Computed values

Ti2ZnN [Cmcm]
functional: r²SCAN+DMFT at 600 K with no U on the anions
DMFT optical conductivity integrated up to 0.5 eV, normalized to the band-structure value: 96 %
DMFT luminous transmittance of a 10 nm thick metallic film: 24 %
α_sol (flat surface, DMFT): 44.8 %
optical absorption coefficient α at λ = 5000 nm (DMFT): 26.8 per μm
DMFT reflectance at 5000 nm: 84 %
PM-phase bandgap Eg in the DMFT calculation of optical spectra: 0.0 eV